DFT results

According to HSEsol, Y2PtAg (Amm2) has a calculated band gap of 0.00 eV.
At the r²SCAN level, Ti₂Au (I4/mmm, no. 139) shows a calculated band gap of 0.00 eV.